| crystal | space group | functional | r2SCAN electron-phonon coupling constant λ at a doping of 0.05 electrons per atom | Allen-Dynes logarithmic average frequency ωln for n-type doping of 0.05 carriers per atom, calculated with r2SCAN [meV] | Tc (anisotropic, r2SCAN, 0.05 e⁻/atom doping) [K] | r2SCAN-calculated critical temperature for superconductivity at an electron doping level of 0.05 per atom [K] |
|---|---|---|---|---|---|---|
| SrGeO3 | Pm-3m | DFT-r2SCAN | 0.36 | 55.7 | 1.3 | 1.3 |
| PbCu2O2 | C2/c | DFT-r2SCAN | 1.074 | 9.2 | 9.2 | 7.9 |